Simulation summary

SrAgBiTe3 in P21/m
functional: r2SCAN+rVV10
gap slope with pressure: 50.3 meV/GPa
calculated gap slope with log volume: -1.80 eV
calculated least direct gap slope with log volume: -2.46 eV
hydrostatic bulk modulus: 35.8 GPa

TaCa₅N₄F₂ in Amm2
functional: r2SCAN
gap slope with pressure: 19.6 meV/GPa
calculated gap slope with log volume: -1.40 eV
calculated least direct gap slope with log volume: 2.11 eV
log moment slope with log volume: 0.00
hydrostatic bulk modulus: 71.2 GPa

C₁₂H₁₂BiBr₃N₂ in P-1
functional: r2SCAN+rVV10
gap slope with pressure: -115 meV/GPa
calculated gap slope with log volume: 1.21 eV
calculated least direct gap slope with log volume: 1.21 eV
hydrostatic bulk modulus: 10.5 GPa

Ba2ZnS2F2 in P-4m2
functional: r2SCAN
gap slope with pressure: 31.7 meV/GPa
calculated gap slope with log volume: -1.86 eV
calculated least direct gap slope with log volume: -1.86 eV
hydrostatic bulk modulus: 58.5 GPa

MnSnO4 in Cmmm
functional: r2SCAN+U
gap slope with pressure: 35.8 meV/GPa
calculated gap slope with log volume: -7.82 eV
calculated least direct gap slope with log volume: -7.53 eV
log moment slope with log volume: 0.56
hydrostatic bulk modulus: 218 GPa

CuC6H8O4·2H2O in P-1
functional: r2SCAN+rVV10
gap slope with pressure: 43.0 meV/GPa
calculated gap slope with log volume: -0.92 eV
calculated least direct gap slope with log volume: 1.45 eV
hydrostatic bulk modulus: 21.3 GPa

ScGaB₂O₆ in R-3
functional: r2SCAN
gap slope with pressure: 29.9 meV/GPa
calculated gap slope with log volume: -5.64 eV
calculated least direct gap slope with log volume: -5.62 eV
hydrostatic bulk modulus: 188 GPa

CoNi₂SbO₆ in P1
functional: r2SCAN+U
gap slope with pressure: -5.9 meV/GPa
calculated gap slope with log volume: 1.14 eV
calculated least direct gap slope with log volume: 1.36 eV
log moment slope with log volume: 0.09
hydrostatic bulk modulus: 194 GPa

Y2MnS4 in Fd-3m
functional: r2SCAN
gap slope with pressure: -47.2 meV/GPa
calculated gap slope with log volume: 3.17 eV
calculated least direct gap slope with log volume: 3.17 eV
log moment slope with log volume: 0.06
hydrostatic bulk modulus: 67.2 GPa

Ni₄Ti₃Sb₄ in I-42m
functional: r2SCAN
gap slope with pressure: 0.9 meV/GPa
calculated gap slope with log volume: -0.11 eV
calculated least direct gap slope with log volume: -1.13 eV
hydrostatic bulk modulus: 125 GPa

LiH2F3 in Pnma
functional: r2SCAN+rVV10
gap slope with pressure: 104 meV/GPa
calculated gap slope with log volume: -3.79 eV
calculated least direct gap slope with log volume: -3.77 eV
hydrostatic bulk modulus: 36.6 GPa

Au₂Rb₄O in I4/mmm
functional: r2SCAN
gap slope with pressure: -130 meV/GPa
calculated gap slope with log volume: 1.83 eV
calculated least direct gap slope with log volume: 1.67 eV
hydrostatic bulk modulus: 14.0 GPa